Calculated properties

Hf5FeRu4 (space group P4/mmm, #123) / r2SCAN / d ln M/d ln V 2.83 / K 199 GPa
Sc4PtGeO (space group Cmcm, #63) / r2SCAN / magnitude of the O quadrupole coupling constant 1.72 MHz / highest zero-field quadrupole resonance frequency of the O nuclei 0.516 MHz
marcasite-type FeP2 (space group Pnnm), self-trapped hole / r2SCAN (remark: no self-trapped carrier was found) / self-trapping energy 0.00 eV
Sr3PtZn3 (space group C2/m) / r2SCAN / Pt 5d orbital occupancy per atom 9.5 / platinum 5d band centre (filled states only, Fermi level at zero) -3.09 eV / Zn 3d orbital occupancy per atom 10 / zinc 3d band centre (filled states only, Fermi level at zero) -7.36 eV
NbV2In (110) (space group Fm-3m, #225) / PBEsol / E_vac − E_F 4.59 eV
Sc7CBr12 (space group R3, #146) / r²SCAN+rVV10 / energy above the hull (EAH) 0.0 meV atom⁻¹ / E_coh 4.51 eV per atom / mass density 4.35 g/cc
LiBeN (space group P21/c, #14), Be vacancy (VBe) / r²SCAN with HSE06 band edges / emission linewidth at 300 K for electron capture by the -1 charge state 0.59 eV
BaBiO2Cl (space group Cmcm), at 600 K / r2SCAN / third-order force as a percentage of the second-order force for classical thermal displacements 24 / percentage contribution of four-phonon processes to the scattering of heat-carrying phonons 15 / percentage contribution of tunneling to thermal conductivity 10
V6FeRh (space group Cmmm, #65) / r2SCAN / reflection dip wavelength λ_dip 460 nm / reflectance at the local minimum of the reflection spectrum 55 %
low kalsilite (KAlSiO4), electron transport / HSE06 + SOC / maximum PF/τ at 300 K 2.9 ×10¹⁰ W/(m K² s) / maximum PF/τ at 600 K 8.2 ×10¹⁰ W/(m K² s) / maximum PF/τ at 900 K 15 ×10¹⁰ W/(m K² s)
Ir2In9 (space group P21/c, #14) / r2SCAN / enthalpy of formation -0.21 eV per atom
VNi9Si2 (space group P4/mmm, #123) / r2SCAN / plasma energy 2.07 eV / Fermi-surface rms average of v_F 2.07 ×10⁵ m/s / ρ·λ 25.7 ×10⁻¹⁶ Ω m² / lowest plasma frequency ω_p 1.23 eV / ω_p,max 2.38 eV / ρλ along the most favorable axis 19.8 ×10⁻¹⁶ Ω m²
SrMg6Ag4 (space group P-6m2) / r2SCAN / lightness (L*) 92 / color coordinate a* -1 / colour coordinate b* 8 / CIELAB chroma C* 8
Tl2MnCrS4 (space group Fddd) / r²SCAN + SOC / magneto-crystalline anisotropy energy density K_MCA 0.033 MJ/m³ / E_MAE 0.020 meV per magnetic atom
HfZr3C2 (space group R-3m, #166) / r2SCAN / rms Fermi velocity 4.28 10⁵ m/s / intraband plasma frequency for a-axis polarisation 2.76 eV / plasma energy along the b direction 2.76 eV / plasma frequency ω_p along c 3.07 eV
RbMg4Sb3 (space group P4/mmm, #123) / PBEsol / average electron effective mass 0.36 m_e
vanadium dioxyfluoride (space group Cc, #9) / r2SCAN / n for E ∥ (θ = 54° from z, φ = 0° from x) 1.966 / n_b 2.125 / n for E ∥ (θ = 36° from z, φ = 180° from x) 2.500
barium aluminosilicate (space group P21/c, #14), electron transport / r²SCAN + SOC / maximum PF/τ at 300 K 2.9 ×10¹⁰ W/(m K² s) / maximum PF/τ at 600 K 7.9 ×10¹⁰ W/(m K² s) / maximum PF/τ at 900 K 15 ×10¹⁰ W/(m K² s)
PdPt5Ag2 (space group Immm, #71), uniaxial [001] strain of +0.8% / rMS-RPBEl / DOS near E_F (about ±0.2 eV) 0.933 states/eV per atom / elastic strain energy 0.404 meV atom⁻¹ / σ (uniaxial, tension positive) 1.248 GPa
ScNi3B2 (space group Imma, #74) / r2SCAN / Sc 3d orbital occupancy per atom 1.9 / scandium 3d band centre (filled states only, Fermi level at zero) -2.89 eV / Ni 3d orbital occupancy per atom 8.7 / nickel 3d band centre (filled states only, Fermi level at zero) -2.88 eV / B 2p orbital occupancy per atom 2.8 / boron 2p band centre (filled states only, Fermi level at zero) -4.62 eV
FrCeCuS3 (space group Cmcm) / r²SCAN+rVV10 / m_h* along a 1.2 m_e / hole effective mass along the b axis 2.4 m_e / m*_h,∥c 3.9 m_e
cesium heptafluoroxenate (space group P213, #198) / r2SCAN / Cs 5p orbital occupancy per atom 6.0 / VBM-referenced center of mass of the occupied Cs 5p partial DOS -4.42 eV / Xe 5p orbital occupancy per atom 2.2 / VBM-referenced center of mass of the occupied Xe 5p partial DOS -7.20 eV / F 2p orbital occupancy per atom 5.5 / VBM-referenced center of mass of the occupied F 2p partial DOS -2.44 eV
InxGa1−xAs (x = 0.875)–AlAs1−xSbx (x = 0.3125) heterointerface grown on In0.375Al0.625As(110) / HSE06 + SOC / conduction band step from the first layer to the second layer 0.854 eV / valence band step from the second layer to the first layer 0.332 eV / calculated band gap E_g of the first layer 0.418 eV / calculated band gap E_g of the second layer 1.60 eV
Sr3Ni3Zn (space group Cmcm, #63) / r2SCAN / plasma energy 2.65 eV / Fermi-surface rms average of v_F 3.19 ×10⁵ m/s / ρ·λ 24.4 ×10⁻¹⁶ Ω m² / lowest plasma frequency ω_p 2.30 eV / ω_p,max 2.86 eV / ρλ along the most favorable axis 21.7 ×10⁻¹⁶ Ω m²